DFT results

Calculations on holes in potassium biselenite (space group P-1, #2) with r2SCAN + spin-orbit coupling yield a Seebeck coefficient S at T = 300 K and doping concentration 1e+18 cm⁻³ of 718 uV/K, a Seebeck coefficient S at T = 300 K and doping concentration 1e+19 cm⁻³ of 520 uV/K, a Seebeck coefficient S at T = 300 K and doping concentration 1e+20 cm⁻³ of 322 uV/K and a Seebeck coefficient S at T = 300 K and doping concentration 1e+21 cm⁻³ of 131 uV/K. Calculations on holes in Ca2InN (space group Cmcm, #63) with HSE06 + spin-orbit coupling yield a Seebeck coefficient S at T = 300 K and doping concentration 1e+18 cm⁻³ of 16 uV/K, a Seebeck coefficient S at T = 300 K and doping concentration 1e+19 cm⁻³ of 16 uV/K, a Seebeck coefficient S at T = 300 K and doping concentration 1e+20 cm⁻³ of 15 uV/K and a Seebeck coefficient S at T = 300 K and doping concentration 1e+21 cm⁻³ of 9 uV/K.